DFT results

PdCuIn₂ (P6̄m2) | HISS | volume of the unit cell: 72.72 Å³ | number of atoms in the cell: 4
Sc₃Al₂N₅ (Immm) | MACE-MPA-0 (machine-learned potential) | volume of the unit cell: 208.1 Å³ | number of formula units Z: 2
Sn2Ge3SSe4 (Cm) | PET-OMat-S (machine-learned potential) | volume of the unit cell: 504.2 Å³ | number of formula units Z: 2
BeB₂N₂ (Pnnm) | r²SCAN | volume of the unit cell: 63.20 Å³ | number of atoms in the cell: 10
Y₃Ag₅ (P6̄2m) | LDA | volume of the unit cell (8 atoms): 169.5 Å³ | volume per atom: 21.19 Å³
RuPd₂Si₄ (R3̄m) | GGA-PBEsol | volume of the unit cell (hexagonal axes, 21 atoms): 320.4 Å³ | volume per atom: 15.26 Å³
Si5CGe4 (R3m) | r²SCAN | volume of the unit cell (hexagonal axes, Z = 3): 572.2 Å³ | volume per atom: 19.07 Å³
Sc₄H₁₁F (Cm) | GGA-PBEsol | volume of the unit cell: 240.7 Å³ | number of formula units Z: 2 | volume per atom: 7.520 Å³